crystal; method; remark; interfacial work of separation [J m⁻²]; min(W_sep, 2γ_metal) [J m⁻²]; angle of contact [degrees]
Ir(111)/ZnTiO₃(0001) (ilmenite structure); r²SCAN+rVV10; this method failed a lab check: a work of adhesion's change between two substrates; 1.19; 1.19; 126